Calculations on the (11-20) surface of LaNiGe (P63/mmc) (6.2 Å film) with HSE06 (remark: doubtful: it includes the strain energy of another functional's geometry) yield a surface energy σ of 1.34 J/m2. With r²SCAN+rVV10, we obtain for the (001) face of (N₃S₄)(NO₃) (#14) a surface energy σ of 0.21 J/m2. With r²SCAN, we obtain for CoAu₂O₅(201) surface (#5) a surface energy σ of 0.52 J/m2. With BEEF-vdW, we obtain for PrRu₂P₂(100) surface (#139) (8.1-Å-thick slab) (remark: doubtful: it includes the strain energy of another functional's geometry) a surface energy σ of 1.70 J/m2.